orthorhombic PdSe₂ [Pbca, No. 61] was studied in r²SCAN+rVV10, where its DOS(EF) equals 0.042 per eV per atom. Within r2SCAN, Mg2SeS [I-42d] is found to have a peak center of the strongest Raman line of 298 1/cm, a percentage of the total Raman spectral area in the strongest line of 45, a Raman efficiency dS/dΩ of the most intense line of 26 ×10⁻⁹ per cm per sr, a total Raman scattering efficiency S of 58 ×10⁻⁹ per cm per sr and a mean ε∞ of 4.02. Within HSE06, the point defect Y(Hf) in a-Hf₁₆.₆₇Si₁₆.₆₇O₆₆.₆₇ (remark: this method failed its lab check; a learned potential made the glass; the carrier often lies away from the defect) is found to have a standard deviation of the (0/-1) charge transition level above the VBM across sites of 0.27 eV. Within r2SCAN, Ti3VC4 [I4/mmm] is found to have a CIE L* of 76, an a* coordinate in CIELAB color space of -3, a b* of 2 and a chroma C* of 4. Within r2SCAN, trigonal Sr₃Al₂ZrO₈ [P3̄m1, No. 164] is found to have a modulus of the zirconium nuclear quadrupole coupling e²Qq/h of 16.9 MHz and a maximum zirconium nuclear quadrupole resonance (NQR) frequency of 5.07 MHz. Within r2SCAN, orthorhombic HfRu₂Al₁₀ [Cmcm, No. 63] is found to have a modulus of the ruthenium nuclear quadrupole coupling e²Qq/h of 23.8 MHz and a maximum ruthenium nuclear quadrupole resonance (NQR) frequency of 6.84 MHz. Ba2SrPbS4 [Imma] was studied in r²SCAN+rVV10, where its energy above hull (E_hull) equals 18 meV atom⁻¹, its cohesive energy equals 4.73 eV per atom, its mass density equals 4.89 g/cm3 and its SOC-corrected formation energy equals -1.969 eV per atom. a tetragonal VMo₂O₆(110) slab [P4₂/mnm, No. 136] (O termination above 2 O) was studied in r2SCAN, where its magnetic moment within the atomic spheres of the uppermost V atoms equals 1.35 Bohr magnetons.